Calculated properties

Task: estimate the r²SCAN result for the (101) face of MoKN2 (I-42d, No. 122) (remark: perhaps lowered by a distortion).
Answer: surface energy σ 0.53 J/m2

Task: estimate the r²SCAN+rVV10 result for Mn2Au(110) deposited on Pt(111).
Answer: W_sep 4.49 J/m2, shortest distance across the interface 2.64 Å and ΔΦ (Mn2Au relative to Pt) -1.22 eV

Q: What does r²SCAN give for ZrSc2N2 (R-3m, No. 166)?
A: The 450 nm reflectance is 46 %, the 550 nm reflectance is 51 %, the 633 nm reflectance is 54 % and the 650 nm reflectance is 56 %.

Q: What does r²SCAN give for GaFeLa3S7 (P63, No. 173)?
A: The average electron effective mass is 6.90 m₀.

Task: estimate the r²SCAN result for Ge and Ni on each other's sites in NiGe2 (Cmce) (charge: 0).
Answer: energy cost of swapping two nearby atoms 1.67 eV

Q: What does r²SCAN+rVV10 give for GeSb4S7 (P21/m)?
A: The pressure derivative of the band gap is -47.3 meV/GPa, the calculated slope of Eg versus the natural logarithm of volume is 1.18 eV, the calculated direct band gap deformation potential ∂Eg,dir/∂ln V is 0.67 eV and the modulus of hydrostatic compression is 24.9 GPa.

Task: estimate the r²SCAN+SOC result for SmNaSe2 (R-3m, No. 166).
Answer: mean density of states in a window of roughly ±0.2 eV centred on EF 0.641 states/eV per atom, largest atomic spin magnetic moment 5.011 μB and highest atom-resolved orbital moment mL in absolute value 0.524 μB

Q: What does GGA-PBEsol give for AlLu (Pm-3m, No. 221) (uniaxial [001] strain of +0.8%)?
A: The lowest optical-branch frequency at the BZ center (negative for an imaginary mode) is 242.2 cm-1.

Task: estimate the r²SCAN result for LaY3B4O12 (R32, No. 155) (remark: signs depend on the cell's orientation).
Answer: second-harmonic generation coefficient d11 2.42 pm/V

Q: What does PET-MAD-S 1.6 (machine-learned potential) give for Al6Ag2NiMo (Amm2, No. 38) (uniaxial [100] strain of -3%)?
A: The strain energy is 7.208 meV per atom and the uniaxial stress (tension positive) is -4.567 GPa.

Task: estimate the r²SCAN result for Cu2InAl3 (P-4m2).
Answer: ε2^inter(0.5 eV) 51, ε2^inter(0.75 eV) 19, ε2^inter(1 eV) 7.2, ε2^inter(1.25 eV) 4.9, ε2^inter(1.5 eV) 5.5 and ε2^inter(2 eV) 8.9

Task: estimate the r²SCAN result for Pa2CdCeO8 (I-4m2, No. 119).
Answer: average Bader charge of Ce 2.41 e, average Bader charge of Cd 1.42 e, average Bader charge of Pa 2.99 e and average Bader charge of O -1.22 e

Q: What does r²SCAN give for CuAgP2O6 (C2/c, No. 15)?
A: The zz component of the P electric-field-gradient tensor in its principal axis system is -7.47 ×10²¹ V/m² and the EFG asymmetry parameter η at the P site is 0.51.

Q: What does r²SCAN give for the (001) surface of Co4Ir5 (Immm) (ending in Co2Ir over Co2Ir)?
A: The WF is 4.57 eV.

Task: estimate the r²SCAN+U result for Pu3BaCs4O12 (R-3, No. 148).
Answer: energy above the convex hull 45 meV per atom and volumetric mass density 7.23 g/cm^3

Q: What does rVV10 give for a sheet of PbSnS2 (P21/c) (3 layers)?
A: The energy of cleavage is 0.60 J/m2.